Q: What does r2SCAN+U give for Sr2FePtO6 (P21/c) (absolute temperature 600 K)?
A: The lattice thermal conductivity (a) is 1.5 W/(m K), the lattice thermal conductivity (b) is 1.6 W/(m K) and the lattice thermal conductivity (c) is 1.4 W/(m K).

Q: What does r2SCAN+rVV10 give for BiSe2 (bismuth diselenide) (C2/m) (absolute temperature 300 K)?
A: The lattice thermal conductivity is 1.5 W/(m K), the isotopically pure lattice thermal conductivity is 1.6 W/(m K), the lattice thermal conductivity in 100 nm grains is 1.1 W/(m K), the lattice thermal diffusivity is 1.1 mm²/s, the isochoric heat capacity is 1.44 MJ/(m³ K) and the heat capacity weighted anharmonic linewidth percent of frequency is 3.4.

Task: estimate the r2SCAN+U result for BaFe2O4 (Cmc21) (at 600 K).
Answer: lattice thermal conductivity (a) 1.4 W/(m K), lattice thermal conductivity (b) 1.3 W/(m K) and lattice thermal conductivity (c) 1.4 W/(m K)

Task: estimate the r2SCAN meta-GGA result for elpasolite Cs2NaScF6 (Fm-3m) (absolute temperature 300 K).
Answer: lattice thermal conductivity 1.7 W/(m K), isotopically pure lattice thermal conductivity 1.7 W/(m K), lattice thermal conductivity in 100 nm grains 1.3 W/(m K), lattice thermal diffusivity 0.78 mm²/s, isochoric heat capacity 2.17 MJ/(m³ K) and heat capacity weighted anharmonic linewidth percent of frequency 4.6

Q: What does r2SCAN meta-GGA give for AlCmO3 (R-3c) (absolute temperature 600 K)?
A: The lattice thermal conductivity (a) is 3.2 W/(m K), the lattice thermal conductivity (b) is 3.2 W/(m K) and the lattice thermal conductivity (c) is 4.3 W/(m K).

Task: estimate the r2SCAN+rVV10 result for LaGaSe2 (Pm) (absolute temperature 600 K).
Answer: lattice thermal conductivity 1.8 W/(m K), isotopically pure lattice thermal conductivity 1.8 W/(m K), lattice thermal conductivity in 100 nm grains 1.4 W/(m K), lattice thermal diffusivity 1.0 mm²/s, isochoric heat capacity 1.67 MJ/(m³ K) and heat capacity weighted anharmonic linewidth percent of frequency 3.7

Task: estimate the r2SCAN meta-GGA result for Mg2SiO4 (dimagnesium silicate) (P-3m1) (absolute temperature 600 K).
Answer: lattice thermal conductivity 4.8 W/(m K), isotopically pure lattice thermal conductivity 4.8 W/(m K), lattice thermal conductivity in 100 nm grains 4.2 W/(m K), lattice thermal diffusivity 1.4 mm²/s, isochoric heat capacity 3.52 MJ/(m³ K) and heat capacity weighted anharmonic linewidth percent of frequency 3.1

Q: What does r2SCAN meta-GGA give for NaMnP (P4/nmm) (absolute temperature 600 K)?
A: The lattice thermal conductivity (a) is 3.4 W/(m K), the lattice thermal conductivity (b) is 3.4 W/(m K) and the lattice thermal conductivity (c) is 1.5 W/(m K).